Computed values

| Compound | Space group | Theory | Remark | Result |
|---|---|---|---|---|
| tetragonal Cu4AgCaO8 | I-4, tetragonal | r²SCAN | - | unit cell volume 301.6 Å³; number of formula units Z 2 |
| trigonal WSc2O6 | P321, trigonal | r2SCANh | - | unit cell volume (27 atoms) 313.7 Å³ |
| pilsenite (Bi4Te3) | - | r²SCAN | - | unit cell volume (hexagonal axes, Z = 3) 750.3 Å³ |
| Pb2BiNbO6 | Pmm2 | r2SCAN+rVV10 | - | volume of the conventional unit cell 165.3 Å³; number of formula units Z 1 |
| monoclinic Al2Ag2Te3Se | C2, monoclinic | HSEsol | - | unit cell volume 451.8 Å³; number of atoms in the cell 16 |
| cubic AlZr2Ti | Fm-3m, cubic | PBE | not the ground state | conventional cell volume 319.7 Å³; number of atoms in the cell 16 |
| α-molybdenum monoboride | - | PET-OMat-S (machine-learned potential) | - | cell volume V (16 atoms) 166.0 Å³ |
| trigonal GaGeAs2 | P-3m1, trigonal | r2SCAN+rVV10 | - | cell volume (Z = 2) 187.8 Å³; volume per atom 23.47 Å³ |
| orthorhombic RhSn12Ge2TaO32 | Fmmm, orthorhombic | HSE06 | - | unit-cell volume (192 atoms) 2221 Å³ |
| rhombohedral LaScO3 (lanthanum scandate) | R-3c, rhombohedral | optB88-vdW | - | volume of the conventional unit cell (hexagonal axes) 402.9 Å³; number of atoms in the cell 30; volume per atom 13.43 Å³ |
| monoclinic MgBaS4 | P21/c, monoclinic | r²SCAN | - | cell volume V 285.8 Å³; number of atoms in the cell 12 |
| orthorhombic ZnCdO2 | Cmmm, orthorhombic | MACE-MPA-0 (machine-learned potential) | - | conventional cell volume 245.2 Å³; number of formula units Z 4 |
| cubic GaNiTa | F-43m, cubic | PBEsol | - | cell volume V (Z = 4) 183.0 Å³ |
| orthorhombic Re2HfN6 | Pbcn, orthorhombic | r2SCAN+rVV10 | - | volume of the unit cell (36 atoms) 543.2 Å³ |
| monoclinic Sn2Cd2As3P | C2, monoclinic | HSE06+D3 | - | volume of the conventional unit cell (16 atoms) 422.7 Å³; volume per atom 26.42 Å³ |
| cubic Co8Fe4Si3Ge | Pm-3m, cubic | PBEsol | - | unit cell volume 172.8 Å³; number of formula units Z 1; volume per atom 10.80 Å³ |